DFT results

| Formula | Space group | Theory | ΔE<sub>hull</sub> [meV/atom] | Atomisation energy per atom [eV per atom] | Fermi-level density of states [per eV per atom] | Band-structure Sommerfeld coefficient γ<sub>band</sub> [mJ/(mol K²)] | ρ<sub>calc</sub> [g/cm^3] | Heat of formation with spin-orbit effects included [eV per atom] |
|---|---|---|---|---|---|---|---|---|
| Zr<sub>2</sub>Pd<sub>5</sub>Pt | Pbam, No. 55 | DFT (r2SCAN) | 16 | 5.58 | 0.23 | 4.32 | 11.78 | -0.873 |